- Hf6GaBi2 (P-62m): DFT-r2SCAN convex hull distance ΔE_hull 0.0 meV/atom, E_coh per atom 5.40 eV per atom, DOS at EF 0.29 per eV per atom, unrenormalised electronic heat capacity coefficient 6.12 mJ/(mol K²), volumetric mass density 13.1 g/cm^3, formation energy with SOC -0.316 eV per atom
- Ti2TaPd (P4/mmm): DFT-r2SCAN convex hull distance ΔE_hull 25 meV/atom, E_coh per atom 5.67 eV per atom, DOS at EF 0.81 per eV per atom, unrenormalised electronic heat capacity coefficient 7.68 mJ/(mol K²), volumetric mass density 9.70 g/cm^3, formation energy with SOC -0.320 eV per atom